Simulation summary

r2SCAN+U predicts that Ac2ScVO6 in #14 has a volume per atom of 13.3 Å3/atom.
r²SCAN gives FrHgF4 in #15 a net magnetization of 0.00 μB per atom.
r²SCAN gives BaMg4Zn2 in #65 a L* (CIELAB colour) of 86, a CIE 1976 a* coordinate of 5, a CIELAB b* of -2 and a CIELAB chroma of 5.
GFN1-xTB (tight binding) gives 3R-MoS2 (+4.5% [11-20]/[0001] shear strain) (remark: doubtful: it relaxed to a cell whose proportions differ from the given one's by over 8%) an electron effective mass m* of 0.79 mₑ. When MoS2 (P63/mmc) is measured, the electron mass is 0.85 m_e (approximate, electron-doped surface layer, density of order 1e13 cm-2, ARPES).
r2SCAN+rVV10 gives I4/mmm Ba4Sb2O(001) covered by P4/mmm Ba2Nb5O9(001) a minimum atom–atom distance between film and substrate of 2.69 Å and an interface dipole of -0.70 eV.
r²SCAN gives Y4AuSe3 in #65 a DOS at the Fermi level (SOC included) of 0.52 per eV per atom.
r²SCAN predicts that Li_i at the GaAs/Ge(110) heterointerface (sheet concentration of 1.46×10¹⁴ atoms/cm²) has a segregation energy relative to bulk germanium of -0.02 eV, an impurity segregation energy (interface minus bulk GaAs) of -0.08 eV and a solute partitioning energy from germanium into GaAs of 0.06 eV.
r²SCAN gives U2ZrS5 in #62 (remark: may be too low, without LO-TO splitting) a phonon cutoff frequency of 344 cm⁻¹.
r²SCAN predicts that YCu2In5 in Immm has a width of the hyperbolic frequency range of 0.00 eV and an interband ε2 averaged over 800–2500 nm of 58.
r2SCAN and HSE06 predicts that brannerite-type CuV2O6 in #12 has an ε∞ of 5.14, an ε0 − ε∞ of 9.00, a refractive index of 2.27, a Δn of 0.190, a sub-bandgap reflectance of 0.150 and a high-frequency polarizability α∞ of 13.7 Å³ per formula unit.
r2SCAN+rVV10 predicts that Ba3MnU2S9 in #164 has a calculated energy band gap of 0.96 eV.
r²SCAN predicts that Ba2CuZn in #38 has a mean Bader basin volume V_Bader of Ba of 36.5 Å3, a mean Bader basin volume V_Bader of Cu of 33.0 Å3 and a mean Bader basin volume V_Bader of Zn of 33.2 Å3.
LDA predicts that MoRhPt in #107 has a c-axis resistivity–mean free path product of 15.86 10⁻¹⁶ Ω m².
r2SCAN + SOC predicts that KSr2SbCl8 in #10 has a valence-band spin splitting of 0.00 meV, a spin-splitting coefficient αVB of 0.00 eV Å, a conduction-band spin splitting Δc of 0.00 meV and a conduction band spin splitting parameter αc of 0.00 eV Å.
HSE gives V2Sn in #139 (biaxial ε∥ = +1%, (100) plane) a softest optical mode frequency at q = 0 (negative if unstable) of 173.2 cm⁻¹.
r²SCAN gives Mn3Pt5 in #123 (remark: not the ground state) a shear sound speed (polycrystalline) of 2.147 km s⁻¹ and a Debye temperature from elastic constants of 290.6 K.
r2SCAN+rVV10 with HSE06 band edges predicts that the MgBr2/SbI3 vdW heterojunction has an Ec(MgBr2) - Ec(SbI3) of 1.89 eV.
r²SCAN gives Zr4AlC2P in P-6m2 (remark: metallic, and in good metals electrons carry most of the heat) an electronic thermal conductivity at room temperature from the Wiedemann–Franz law (PBEsol) of 21 W/mK, a K/μ of 1.44, a compressional wave velocity of 7.14 km s⁻¹, a transverse sound velocity of 4.29 km s⁻¹, a Debye sound velocity vD of 4.75 km s⁻¹, a ΘD of 554 K and a minimum lattice thermal conductivity of 1.3 W/mK.
r²SCAN gives La3Bi7 in #65 a formation energy per atom of -0.71 eV per atom.
r2SCAN+rVV10 predicts that K2ReOCl5 in #62 has a C11 of 34.2 GPa, a C12 of 14.4 GPa, a C13 of 8.7 GPa, a C22 of 36.1 GPa, a C23 of 14.4 GPa and a C33 of 32.2 GPa.
HSE predicts that Zr2N2Te in #194 has a calculated energy band gap of 0.00 eV.
r²SCAN predicts that MgRh2Zn2 in #12 has a minimum Zn–Zn interatomic distance of 2.46 Å, a shortest Rh–Zn bond length of 2.55 Å and a shortest Mg–Rh bond length of 2.67 Å.
r²SCAN predicts that MgTa2O6 in #60 (T/K = 600) has a lattice thermal conductivity κL in the a direction of 2.8 W/mK, a LTC along the b-axis of 3.0 W/mK and a κL along c of 4.6 W/mK.
r²SCAN gives Mg3CdS4 in #215 a median of the energy distribution of optical transitions of 7.295 eV.